Simulation summary

r²SCAN+D3(BJ)-ATM run on CdZnS2 [Pmc21] finished: conventional cell volume = 176.6 Å³, number of atoms in the cell = 8